Computed values

compound & symmetry & theory & result \\
\hline
RhFeO$_{3}$ & P6$_{3}$/mmc, No. 194 & PBE+U & volume of the unit cell 109.9 Å³; number of atoms in the cell 10; volume per atom 10.99 Å³ \\
RbBS2 & R-3c & PET-OMAD-S (machine-learned potential) & volume of the unit cell (hexagonal axes, 72 atoms) 1930 Å³; volume per atom 26.80 Å³ \\